Formula & Space group & Case & Method & Remark & Result \\
\hline
PtPdIn & C2/m, no. 12 & shear strain of +5.4% between the [010] and [001] directions & GGA-PBEsol & without LO-TO splitting & highest Γ-point phonon frequency 196 1/cm \\
SrPuBr₆ & R-3, no. 148 & - & r2SCAN+U & - & electric field gradient Vzz at Sr -0.121 ×10²¹ V/m²; electric field gradient asymmetry η at the strontium nucleus 0.00; Sr NQCC (absolute value) 0.890 MHz; highest-frequency Sr NQR line 0.148 MHz; electric field gradient Vzz at Br 14.2 ×10²¹ V/m²; electric field gradient asymmetry η at the bromine nucleus 0.29 \\